Crystal	Space group	Functional	Result
Ag5ZrMg4	P4/mmm, #123	PBEsol	unit-cell volume 179.9 Å³; number of atoms in the cell 10
In5ScS4	P-3, #147	r2SCAN+rVV10	cell volume V (Z = 6) 1553 Å³; volume per atom 25.88 Å³
K2LiAs3Te3O18	P321	r2SCAN+rVV10	cell volume V 727.4 Å³; number of formula units Z 2
AlBeCu2LiTe4	Pnma, #62	r2SCAN	volume of the unit cell (Z = 4) 863.6 Å³
Tl2SCl6	Fm-3m, #225	LAK	volume of the unit cell 960.1 Å³; number of formula units Z 4
SnHf7O16	I-4m2, #119	PBEsol	unit cell volume 526.6 Å³; number of formula units Z 2; volume per atom 10.97 Å³
CuNa3O2	P4_2/mnm, #136	r2SCAN	conventional cell volume 398.9 Å³; number of atoms in the cell 24
CdBa2B2O6	C2/m, #12	HSE06	unit cell volume 302.1 Å³; number of formula units Z 2